{"formula": "ZrSc4Y", "sg": "Amm2", "xc": "r2SCAN", "resistivity–mean free path product along the worst axis [×10⁻¹⁶ Ω m²]": 55.9}
{"formula": "Al3Y5", "sg": "P63/mcm", "xc": "r2SCAN", "Y-4d N(E_F) per eV per Y atom": 1.22, "Al-3p N(E_F) per eV per Al atom": 0.96}
{"formula": "Ni2FeNb", "sg": "I4/mmm", "xc": "r2SCAN", "main component V_zz of the EFG tensor at Ni [×10²¹ V/m²]": -1.07, "EFG asymmetry parameter η at the Ni site": 0.00, "Ni quadrupolar coupling constant C_Q (absolute value) [MHz]": 4.19, "highest nuclear quadrupole resonance frequency of nickel [MHz]": 2.10}
{"formula": "MnPd2Sn", "sg": "Fm-3m", "xc": "PBEsol", "wavenumber of the lowest-lying optical phonon at the Brillouin zone centre (negative if imaginary) [cm-1]": 106.7}
{"formula": "Pb4Ca2Te3Se3", "sg": "Pmmm", "case": "superlattice with 1/1 periodicity", "xc": "LDA", "remark": "doubtful: it includes the strain energy of another functional's geometry", "E_f [eV atom⁻¹]": -0.9}
{"formula": "Pu2KO7", "sg": "Cmmm", "xc": "r2SCAN", "cell volume per atom [Å3/atom]": 17}
{"formula": "Sn3MgO4", "sg": "Pmm2", "xc": "rVV10", "wavenumber of the lowest-lying optical phonon at the Brillouin zone centre (negative if imaginary) [cm-1]": 72.96}
{"formula": "Al9Ir3Sr2", "sg": "Cmcm", "xc": "r2SCAN", "unscreened Drude plasma frequency ħω_p [eV]": 3.15, "lowest of the three principal unscreened plasma energies [eV]": 1.47, "lowest-energy plasmon [eV]": 16.13, "solar absorptance α_s (opaque) [%]": 52, "visible transmittance T_vis at a film thickness of 10 nm [%]": 30, "width of the hyperbolic region [eV]": 0.00}
{"formula": "Sr2Pd2Pb", "sg": "C2/c", "xc": "r2SCAN", "width of the hyperbolic region [eV]": 0.00, "mean imaginary part of the interband dielectric function from 800 to 2500 nm": 28}
{"formula": "AuRhTa6", "sg": "Pm-3", "xc": "r2SCAN", "cell volume per atom [Å3/atom]": 17}
{"formula": "Zr4PSe5", "sg": "C2/m", "xc": "r2SCAN", "reflectivity at 450 nm [%]": 33, "reflectivity at 550 nm [%]": 40, "reflectivity at 633 nm [%]": 48, "reflectivity at 650 nm [%]": 49}
{"formula": "Ba2UPuO6", "sg": "I4/m", "xc": "r2SCAN+U", "average Bader volume per Ba atom [Å^3]": 24.5, "average Bader volume per U atom [Å^3]": 15.1, "average Bader volume per Pu atom [Å^3]": 17.7, "average Bader volume per O atom [Å^3]": 15.0}
{"formula": "CaMnP2O8", "sg": "P-3", "xc": "r2SCAN+U", "paramagnetic Curie temperature θ_p [K]": 7.1}
{"formula": "Ag2MnSnTe4", "sg": "I-42m", "xc": "r2SCAN+rVV10", "theoretical density [g/cm^3]": 5.77, "E_compound − E_competing phases [meV atom⁻¹]": 44, "cohesive energy [eV atom⁻¹]": 3.13}
{"formula": "Ca8Mg2Pt", "sg": "C2/m", "xc": "r2SCAN", "Ca-3d N(E_F) per eV per Ca atom": 0.87, "Pt-5d N(E_F) per eV per Pt atom": 0.086}
{"formula": "Rb2Ca2SbBi", "sg": "P4mm", "xc": "HSE06", "calculated smallest direct gap [eV]": 1.853}